Computed values

* Sr3SbBO3 (P63/mmc): r2SCAN+rVV10 bulk elastic modulus 59 GPa
* tetragonal Pt₉Rh₂Co (P4/mmm, No. 123): r²SCAN bulk elastic modulus 256 GPa
* monoclinic La₇O₁₆ (C2/m, No. 12): r²SCAN bulk elastic modulus 99 GPa
* BeCN2 (I-4m2): PET-OMat-S (machine-learned potential) bulk elastic modulus 118 GPa
* rhombohedral Pd₅LaSb (R-3, No. 148): r²SCAN bulk elastic modulus 132 GPa
* rhombohedral IrSc₆O₁₂ (R-3, No. 148): r²SCAN bulk elastic modulus 178 GPa
* tetragonal Au₅MgAs (P4/mmm, No. 123): HSE06 bulk elastic modulus 108 GPa
* tetragonal MnNiMg₁₄O₁₆ (P4/mmm, No. 123): r2SCAN+U bulk elastic modulus 168 GPa
* Pd4Au3 (Immm): r²SCAN bulk elastic modulus 172 GPa
* tetragonal Sn₂PtFeTa₂ (I-42d, No. 122): r²SCAN bulk elastic modulus 182 GPa
* SrRuCuGe2 (I-4m2): r²SCAN bulk elastic modulus 71 GPa
* rhombohedral AgSr₂O₂I (R-3m, No. 166): vdW-DF bulk elastic modulus 44 GPa
* tetragonal CoLaCa₂Ba (P4/mmm, No. 123): r²SCAN bulk elastic modulus 22 GPa
* tetragonal In₈CoCa₂ (P4/mmm, No. 123): r²SCAN bulk elastic modulus 52 GPa
* NiRu2B2 (P4/mbm): r²SCAN bulk elastic modulus 331 GPa
* monoclinic Cu₂YO₄ (C2/c, No. 15): r²SCAN bulk elastic modulus 175 GPa